Calculated properties

Calculations on ScNi (Pm-3m, no. 221) with r2SCAN, with independent particles yield an imaginary part of the film's refractive index at 365 nm of 2.24 and an optical constant n of the film at a wavelength of 365 nm of 2.84.

With r2SCAN, with independent particles, we obtain for Ba2AgGa7 (P-4m2) an imaginary part of the film's refractive index at 365 nm of 3.32 and an optical constant n of the film at a wavelength of 365 nm of 1.90.

Calculations on Bi6VO12 (R-3, no. 148) with r2SCAN, with independent particles yield an imaginary part of the film's refractive index at 365 nm of 0.62 and an optical constant n of the film at a wavelength of 365 nm of 2.74.

Calculations on YTaPt2Sn2 (I-42d) with r2SCAN with the gap of HSE06, with independent particles yield an imaginary part of the film's refractive index at 365 nm of 2.78 and an optical constant n of the film at a wavelength of 365 nm of 3.19.

With r2SCAN+rVV10, with independent particles, we obtain for Sc3AsTe2 (C2/m, no. 12) an imaginary part of the film's refractive index at 365 nm of 1.57 and an optical constant n of the film at a wavelength of 365 nm of 3.08.